Simulation summary

When LiC2N3 in Cmcm, #63 is calculated with DFT-LDA, the unit cell volume is 246.8 Å³ and the number of formula units Z is 4. We ran DFT-LDA on γ-MgAgSb and found that its unit cell volume is 263.4 Å³ and its number of formula units Z is 4. We ran r2SCAN meta-GGA on HfTi2Pt9 in P4/mmm, #123 and found that its unit cell volume is 184.9 Å³ and its number of formula units Z is 1. When AlB3N4 in P-4m2, #115 is calculated with HSE06 hybrid DFT, the unit cell volume (8 atoms) is 54.73 Å³ and the volume per atom is 6.841 Å³. When AlAs is calculated with HSE06 hybrid DFT, the unit cell volume (Z = 4) is 183.7 Å³. We ran PET-OMat-S (machine-learned potential) on Ni2Cu5 in R-3m, #166 and found that its unit cell volume (hexagonal axes, 21 atoms) is 240.5 Å³. We ran MACE-MPA-0 (machine-learned potential) on CoNi5 in Cmmm, #65 and found that its unit cell volume is 131.4 Å³ and its number of atoms in the cell is 12. We ran rigid-ion Morse (force field) on MnZrO3 in R-3, #148 and found that its unit cell volume (hexagonal axes, Z = 6) is 380.7 Å³ and its volume per atom is 12.69 Å³. We ran r2SCAN+rVV10 on Cu2FeInTe4 in I-4, #82 and found that its unit cell volume (Z = 2) is 446.1 Å³. We ran r2SCAN+U on CoRuO3 in Pmn2_1, #31 and found that its unit cell volume (Z = 4) is 219.4 Å³ and its volume per atom is 10.97 Å³. When PdNi6Al in P4/mmm, #123 is calculated with PET-OMat-S (machine-learned potential), the unit cell volume is 92.88 Å³ and the number of atoms in the cell is 8. We ran PBE+D4 on ordered Cs0.5Na0.5F in R-3m, #166 and found that its unit cell volume (hexagonal axes, 12 atoms) is 242.1 Å³.